DFT results

HgCd2Te3 in C2, vanadium dopant on a cadmium site, 25% V by AM05+U (remark: doubtful: the moment doesn't fit the electron count, so bands are partly filled on this k-mesh) -> net μ_spin per cell 2.792 μB, largest atomic spin magnetic moment 2.602 μB